According to r2SCAN, Cd2AlNO2 (Cmc2_1) has an electron effective mass of 0.25 m_e.
At the LDA level, LiLuPdGe (F-43m) shows an electron effective mass of 0.31 m_e.
According to r2SCAN+rVV10, C20H30Br2Th (Fmm2) has an electron effective mass of 41.00 m_e.
At the r2SCAN+D3(BJ) level, C5H5NO (P4_12_12) (under an applied pressure of 2 GPa) (remark: doubtful) shows an electron effective mass of 2.67 m_e.
According to r2SCAN+rVV10, C16H20N6O8Zn (P-1) has an electron effective mass of 2.90 m_e.
At the PBEsol level, AgCd2AlSe4 (Cm) (remark: doubtful: the gap is so narrow that the bands may be inverted) shows an electron effective mass of 0.07 m_e.
According to r2SCAN, HgCdF6 (R-3) has an electron effective mass of 10.00 m_e.
At the PBEsol level, Pb2SnZnS4 (Pm) (under an applied pressure of 2 GPa) shows an electron effective mass of 0.44 m_e.